Simulation summary

r2SCAN+rVV10 with HSE06 band edges run on Ag2SiTe3 in Cc, Si vacancy, in the growth that favours it most finished: formation energy E_f of the defect with charge +2 for a Fermi level at the top of the valence band = 1.36 eV, formation energy E_f of the defect with charge +1 for a Fermi level at the top of the valence band = 1.39 eV, formation energy E_f of the defect with charge 0 for a Fermi level at the top of the valence band = 1.23 eV, formation energy E_f of the defect with charge -1 for a Fermi level at the top of the valence band = 1.58 eV, formation energy E_f of the defect with charge -2 for a Fermi level at the top of the valence band = 2.06 eV, formation energy E_f of the defect with charge -3 for a Fermi level at the top of the valence band = 3.34 eV
r2SCAN with HSE06 band edges run on orthorhombic indium vanadate, In(V) center, in the growth that favours it most finished: formation energy E_f of the defect with charge +4 for a Fermi level at the top of the valence band = -0.03 eV, formation energy E_f of the defect with charge +3 for a Fermi level at the top of the valence band = -0.55 eV, formation energy E_f of the defect with charge +2 for a Fermi level at the top of the valence band = -0.10 eV, formation energy E_f of the defect with charge +1 for a Fermi level at the top of the valence band = 1.65 eV, formation energy E_f of the defect with charge -1 for a Fermi level at the top of the valence band = 6.82 eV, formation energy E_f of the defect with charge -2 for a Fermi level at the top of the valence band = 9.40 eV
r2SCAN with HSE06 band edges run on Dy₃AgGeS₇ in No. 173, N(S) center, site 6c at 0.1 0.58 0.65, in the growth that favours it most (remark: further charges may be stable) finished: formation energy E_f of the defect with charge +3 for a Fermi level at the top of the valence band = 1.98 eV, formation energy E_f of the defect with charge +2 for a Fermi level at the top of the valence band = 2.63 eV, formation energy E_f of the defect with charge +1 for a Fermi level at the top of the valence band = 3.26 eV, formation energy E_f of the defect with charge -1 for a Fermi level at the top of the valence band = 3.58 eV
r2SCAN with HSE06 band edges run on bismuth tetratitanate in No. 15, N(O) center, site 8f at 0.18 0.26 0.72, in the growth that favours it most finished: formation energy E_f of the defect with charge +3 for a Fermi level at the top of the valence band = -1.12 eV, formation energy E_f of the defect with charge 0 for a Fermi level at the top of the valence band = 3.48 eV, formation energy E_f of the defect with charge -1 for a Fermi level at the top of the valence band = 4.66 eV
r2SCAN with HSE06 band edges run on ZnTi(BO₃)₂ in No. 14, Si(B) center, in the growth that favours it most (remark: further charges may be stable) finished: formation energy E_f of the defect with charge +1 for a Fermi level at the top of the valence band = -2.34 eV, formation energy E_f of the defect with charge 0 for a Fermi level at the top of the valence band = 0.99 eV
r2SCAN+rVV10 with HSE06 band edges run on Pd(IO3)2 in Pbca, interstitial Li, in equilibrium with the phases into which the crystal would decompose (remark: further charges may be stable) finished: formation energy E_f of the defect with charge +1 for a Fermi level at the top of the valence band = 0.42 eV, formation energy E_f of the defect with charge 0 for a Fermi level at the top of the valence band = 2.53 eV
r2SCAN with HSE06 band edges run on double perovskite lanthanum magnesium titanate, V(La) center, in the growth that favours it most (remark: further charges may be stable) finished: formation energy E_f of the defect with charge -3 for a Fermi level at the top of the valence band = 8.38 eV
r2SCAN with HSE06 band edges run on BaGa(BO₃)F₂ in No. 176, Er(Ba) center, in the growth that favours it most finished: formation energy E_f of the defect with charge +1 for a Fermi level at the top of the valence band = -1.93 eV, formation energy E_f of the defect with charge 0 for a Fermi level at the top of the valence band = 3.62 eV, formation energy E_f of the defect with charge -1 for a Fermi level at the top of the valence band = 9.40 eV
r2SCAN with HSE06 band edges run on La₄Si₂O₇S₃ in No. 141, F(S) center, site 4a at 0 0.75 0.12, in the growth that favours it most (remark: further charges may be stable) finished: formation energy E_f of the defect with charge +1 for a Fermi level at the top of the valence band = -2.21 eV
r2SCAN with HSE06 band edges run on Sr2SnO4 in Cmce, Sn on Sr's site, in the growth that favours it most (remark: further charges may be stable) finished: formation energy E_f of the defect with charge +2 for a Fermi level at the top of the valence band = -3.28 eV, formation energy E_f of the defect with charge +1 for a Fermi level at the top of the valence band = -0.51 eV, formation energy E_f of the defect with charge 0 for a Fermi level at the top of the valence band = 1.55 eV
r2SCAN with HSE06 band edges run on cation-ordered wurtzite Zn₃WN₄, Hᵢ center, in the growth that favours it most finished: formation energy E_f of the defect with charge +1 for a Fermi level at the top of the valence band = -0.42 eV, formation energy E_f of the defect with charge -1 for a Fermi level at the top of the valence band = 4.77 eV
r2SCAN+rVV10 with HSE06 band edges run on MgBe₂Te₃ in No. 9, Mg(Be) center, site 4a at 0.5 0.24 0.99, in the growth that favours it most finished: formation energy E_f of the defect with charge 0 for a Fermi level at the top of the valence band = 0.17 eV